formula  functional  remark  result
Pb(111) on top of C-terminated WC(0001)  r²SCAN+rVV10  -  reversible work per unit area to separate the interface into two free surfaces 2.21 J/m2; adhesion energy Wad (capped at twice the metal's surface energy) 0.931 J/m2; contact angle 0 degrees; metal–substrate distance 1.87 Å
cubic Tm2O3(110)/cubic GeTe(110) stack  r²SCAN+rVV10  -  work per unit area to separate the interface into two free surfaces 0.80 J/m2; minimum interfacial distance 1.87 Å; interface dipole potential -1.52 eV
rhombohedral BaGeF6(01-12)/rhombohedral BaTiO3(11-20) stack  r²SCAN+rVV10  -  work per unit area to separate the interface into two free surfaces 1.05 J/m2; minimum interfacial distance 2.23 Å; interface dipole potential -0.15 eV
hexagonal Ru(0001)/hexagonal MoSe2(0001) stack  r²SCAN+rVV10  this method failed a lab check: work of separation  work per unit area to separate the interface into two free surfaces 1.45 J/m2